{"formula": "MnO6Sr2Ti", "sg": "P4/mmm, No. 123", "xc": "r2SCAN+U", "E_above_hull [meV per atom]": 10, "crystal density [g/cc]": 5.43}
{"formula": "C13H14N2O2", "sg": "P-1, No. 2", "xc": "r2SCAN+rVV10", "E_above_hull [meV per atom]": 200, "cohesion energy [eV atom⁻¹]": 4.93, "crystal density [g/cc]": 1.35}
{"formula": "CsInRb2Sb2", "sg": "Ibam, No. 72", "xc": "r2SCAN+rVV10", "E_above_hull [meV per atom]": 24, "cohesion energy [eV atom⁻¹]": 2.34, "crystal density [g/cc]": 4.13, "formation energy with SOC [eV atom⁻¹]": -0.565}
{"formula": "BiNi2Sr5", "sg": "I4/mcm, No. 140", "xc": "r2SCAN meta-GGA", "E_above_hull [meV per atom]": 98, "cohesion energy [eV atom⁻¹]": 2.85, "crystal density [g/cc]": 4.78, "formation energy with SOC [eV atom⁻¹]": -0.277}
{"formula": "As2Sn2Te5", "sg": "P-3m1, No. 164", "xc": "r2SCAN+rVV10", "E_above_hull [meV per atom]": 34, "cohesion energy [eV atom⁻¹]": 2.94, "crystal density [g/cc]": 6.42, "formation energy with SOC [eV atom⁻¹]": -0.093}
{"formula": "Ag2CaF8Sn", "sg": "P2/m, No. 10", "xc": "r2SCAN meta-GGA", "E_above_hull [meV per atom]": 77, "cohesion energy [eV atom⁻¹]": 4.04, "crystal density [g/cc]": 5.05, "formation energy with SOC [eV atom⁻¹]": -2.531}
{"formula": "MgPtSr2", "sg": "R3m, No. 160", "xc": "r2SCAN+rVV10", "E_above_hull [meV per atom]": 69, "cohesion energy [eV atom⁻¹]": 3.47, "crystal density [g/cc]": 4.74, "formation energy with SOC [eV atom⁻¹]": -0.485}
{"formula": "C4H6AgN3", "sg": "I-42d", "xc": "r2SCAN+rVV10", "E_above_hull [meV per atom]": 179, "cohesion energy [eV atom⁻¹]": 4.50, "crystal density [g/cc]": 2.50}
{"formula": "PbZrCl6", "sg": "C2/m", "xc": "r2SCAN+rVV10", "E_above_hull [meV per atom]": 30, "cohesion energy [eV atom⁻¹]": 3.99, "crystal density [g/cc]": 3.72, "formation energy with SOC [eV atom⁻¹]": -1.830}
{"formula": "Br2CeO2Y", "sg": "P4mm, No. 99", "xc": "r2SCAN+rVV10", "E_above_hull [meV per atom]": 20, "cohesion energy [eV atom⁻¹]": 6.12, "crystal density [g/cc]": 5.67}
{"formula": "Br12Cd5Zn", "sg": "C2/m, No. 12", "xc": "r2SCAN+rVV10", "E_above_hull [meV per atom]": 11, "cohesion energy [eV atom⁻¹]": 2.48, "crystal density [g/cc]": 5.21}
{"formula": "NaInHfF6", "sg": "P-31c", "xc": "r2SCAN meta-GGA", "E_above_hull [meV per atom]": 68, "cohesion energy [eV atom⁻¹]": 5.00, "crystal density [g/cc]": 4.32, "formation energy with SOC [eV atom⁻¹]": -3.318}
{"formula": "C10H13ClN2O4", "sg": "P21, No. 4", "xc": "r2SCAN+rVV10", "E_above_hull [meV per atom]": 299, "cohesion energy [eV atom⁻¹]": 4.62, "crystal density [g/cc]": 1.51}
{"formula": "RbNa2InBr6", "sg": "R3", "xc": "r2SCAN+rVV10", "E_above_hull [meV per atom]": 47, "cohesion energy [eV atom⁻¹]": 2.96, "crystal density [g/cc]": 3.77}
{"formula": "B2CaS6Sn", "sg": "R-3, No. 148", "xc": "r2SCAN meta-GGA", "E_above_hull [meV per atom]": 74, "cohesion energy [eV atom⁻¹]": 4.36, "crystal density [g/cc]": 2.93, "formation energy with SOC [eV atom⁻¹]": -0.813}
{"formula": "Ac4F2O2S3", "sg": "P-3m1, No. 164", "xc": "r2SCAN meta-GGA", "E_above_hull [meV per atom]": 11, "cohesion energy [eV atom⁻¹]": 6.22, "crystal density [g/cc]": 7.42, "formation energy with SOC [eV atom⁻¹]": -3.451}